According to r²SCAN, ZrPtSn (F-43m) has a largest component of the Pockels tensor of 0.19 pm/V, a maximum electro-optic figure of merit n³r of 12.0 pm/V, a maximum electro-optic figure of merit n³r/ε (ε along the field) of 0.61 pm/V and a refr. index of 3.949. At the r²SCAN level, Hf2Fe5SiB2 (P4/mbm) shows a net spin moment μS from a spin-orbit calculation of 2.48 μB per formula unit. According to r2SCAN+rVV10, ZnRu(NH3)4(NO)(OH)Cl4 (Cmc2_1) has a minimum O–H interatomic distance of 0.97 Å, a minimum N–H interatomic distance of 1.02 Å, a minimum O–N interatomic distance of 1.15 Å, a minimum Ru–N interatomic distance of 1.74 Å and a minimum Zn–Cl interatomic distance of 2.25 Å. According to r²SCAN, Nb2VC2(11-1) (C2/c) has an E_vac − EF of 3.60 eV. At the r²SCAN level, Zr6GaSn2 (P-62m) shows a spectral width of the indefinite-permittivity range of 0.00 eV and an interband ε2 averaged over 800–2500 nm of 27. According to r²SCAN, La3Mg7Cu4 (C2/m) has a minimum Mg–Cu interatomic distance of 2.63 Å and a minimum La–Cu interatomic distance of 3.13 Å. At the r2SCAN+D3(BJ) level, InGa3S4 (R3m) shows an a-axis length of 3.651 Å, a c of 47.11 Å, a density of 4.143 g/cm³, an average nearest-neighbor distance of 2.380 Å, a shortest center-to-vertex distance in the Ga coordination polyhedron of 2.346 Å and a largest Ga–ligand distance in the first coordination shell of 2.613 Å. According to r2SCAN+rVV10, the (10-12) surface of LaPdSb (P63/mmc) (ending in PdSb over 2 La) has a surface formation energy of 1.04 J/m^2. At the r²SCAN level, Sr2AuZn (Amm2) shows a minimum Au–Zn interatomic distance of 2.68 Å, a minimum Sr–Zn interatomic distance of 3.27 Å and a minimum Sr–Au interatomic distance of 3.30 Å. At the r2SCAN+rVV10 level, C18H8O2S2 (P2_1/c) shows an electron DOS effective mass of 2.9 m₀, an effective conduction band density of states (300 K) of 1.3e+20 cm⁻³, an energy separation to the next conduction band of 0.00 eV, an effective mass of a hole (m*h) of 1.6 m₀, a density-of-states mass md* for holes of 2.8 m₀ and an effective DOS Nv (T = 300 K) of 1.2e+20 cm⁻³. At the r2SCAN+rVV10 level, the (001) surface of AgIn2AsSe2 (Cm) shows a surface formation energy of 0.51 J/m^2. According to r²SCAN, Bi4Ta2O11 (P-1) (remark: without LO-TO splitting) has a highest optical phonon frequency at Γ of 903 cm⁻¹. At the r²SCAN level, Suzuki-type Na6MgBr8 shows a magnetization M of 0.00 μB per atom. At the r2SCAN+rVV10 level, AsTe3 (R-3m) (remark: metallic, and in good metals electrons carry most of the heat) shows a Pugh's ratio B/G of 5.16, a longitudinal elastic wave velocity (vl) of 3.42 km s⁻¹, a S-wave velocity VS of 1.34 km s⁻¹, a vm of 1.52 km s⁻¹, a Debye temperature θD of 149 K and a minimum lattice contribution to the thermal conductivity of 0.37 W/mK. At the r2SCAN + SOC level, electron transport in pyrochlore lutetium dititanate shows a S (600 K, doping 1e+18 cm⁻³) of -687 μV K⁻¹, a S (600 K, doping 1e+19 cm⁻³) of -489 μV K⁻¹, a S (600 K, doping 1e+20 cm⁻³) of -302 μV K⁻¹ and a S (600 K, doping 1e+21 cm⁻³) of -158 μV K⁻¹. According to WC, Ba2TaNO3 (Cmcm) (remark: doubtful) has a hole eff. mass (directional harmonic avg.) of 0.430 m₀.